DFT results

Formula & Space group & System & Theory & Remark & Result \\
\hline
BiO₆VZn₂ (102) surface & P-1, no. 2 & - & the study of adsorption in HSE06+D4 (starting from r²SCAN's structures) & - & HSE06-D4 adsorption energy of CO -0.40 eV \\
CoPdZn2 & I4/mmm & double counting: fixed, bands: r2scan, kelvin: 600 & r²SCAN+DMFT at 600 K with a fixed double counting & - & smaller of the magnetic-ion shares of the valence and conduction band edge states in DMFT, taken as 0 when no gap exists or a wide band sets it 0.00 % \\
Si₀.₅Ge₀.₅/Si(110) heterojunction with Sb on an interfacial Ge or Si site & - & 1.19×10¹⁴ per cm² & DFT-r2SCAN & the alloy is an ordered stand-in & energy at the Ge site in the second atomic layer of Si₀.₅Ge₀.₅ relative to the main interface site 0.01 eV; energy for Si-site substitution in the Si₀.₅Ge₀.₅ interior with respect to the main interfacial site 0.02 eV; energy for Ge-site substitution in the Si₀.₅Ge₀.₅ interior with respect to the main interfacial site 0.01 eV \\
monoclinic HfO₂ & P2₁/c, no. 14 & Sc atom occupying a Hf lattice site paired with an Y atom occupying a Hf lattice site (ScHf–YHf) & DFT-HSE06 & the host may rearrange around Sc_Hf–Y_Hf(+1) & total magnetisation (charge state +1) 1 μB \\
Ga₃Mg₂Ni (010) surface & Cmcm, no. 63 & 12.7 Å film & vdW-DF2 & - & density of electronic states g(E) within roughly 0.2 eV on either side of the Fermi level 0.443 states/eV per atom \\
AsB₄Sb₃ & I-42m, no. 121 & - & DFT-PBEsol & - & frequency of the lowest Γ-point optical mode (negative values denote imaginary frequencies) 135.9 cm-1; κ_l,avg (300 K) 161.1 W m-1 K-1; phonon thermal conductivity perpendicular to the c-axis at 300 K 167.7 W m-1 K-1; phonon thermal conductivity along the c-axis at 300 K 147.7 W m-1 K-1; orientation-averaged phonon thermal conductivity at 300 K for isotopically pure material 217.8 W m-1 K-1 \\
CuSiSm & P6₃/mmc, no. 194 & - & HSEsol & - & magnetic moment 1.71 Bohr magnetons per atom \\
3R-MoSSe & R3m, no. 160 & - & r²SCAN with spin–orbit coupling & The undoped crystal's own electrons and holes change the coefficient by 10 μV/K or more up to 10¹⁸ per cm³ at 900 K, and the second set's often at heavier doping and lower temperature too. Those values hang on the gap, and on giving electrons and holes the same relaxation time. r2SCAN usually makes a gap too narrow. HSE06 gives these bands a gap of 1.34 eV & equilibrium electron-hole pair density of the undoped crystal at 600 K 1.4e+16 cm⁻³; equilibrium electron-hole pair density of the undoped crystal at 900 K 6e+17 cm⁻³ \\